DFT-HSE06 predicts that a nearest-neighbor La_{Hf}–Sr_{Hf} pair in ordered Hf₀.₅Zr₀.₅O₂ (Pc, #7) (alloy in an ordered configuration) (remark: the host may rearrange around La_Hf–Sr_Hf(-1)) has a net magnetic moment of the defect with charge -1 of 0 μ_B.